{"compound": "MgScInAl", "space_group": "Pmmm", "method": "PET-OMat-S (machine-learned potential)", "cell volume [Å³]": 81.99, "number of formula units Z": 1, "volume per atom [Å³]": 20.50}
{"compound": "Al2InGaN4", "space_group": "I-4", "method": "vdW-DF3-opt1", "cell volume [Å³]": 189.8, "number of formula units Z": 2}
{"compound": "VMnGa5", "space_group": "Cmmm", "method": "r²SCAN", "cell volume [Å³]": 419.7, "number of atoms in the cell": 28}
{"compound": "Cd2MgS3", "space_group": "Imm2", "method": "GGA-PBEsol", "cell volume (Z = 2) [Å³]": 287.9}
{"compound": "LaCu3Co4O12", "space_group": "Im-3", "method": "r2SCAN+U", "cell volume [Å³]": 369.6, "number of atoms in the cell": 40}
{"compound": "PbSi4C", "space_group": "Imm2", "method": "mBEEF", "cell volume (12 atoms) [Å³]": 228.2}
{"compound": "TaSi", "space_group": "P-6m2", "method": "r²SCAN", "cell volume [Å³]": 31.78, "number of atoms in the cell": 2}
{"compound": "β-KP2BiSe6", "method": "GGA-PBE", "cell volume (20 atoms) [Å³]": 583.1}